Calculated properties

Crystal	Symmetry	Functional	Remark	Formation energy [eV per atom]
LiCr₂(PO₄)₃	Cc	r²SCAN+U	-	-2.33
CoPt7	I4/mmm	LDA	doubtful: it includes the strain energy of another functional's geometry	-0.02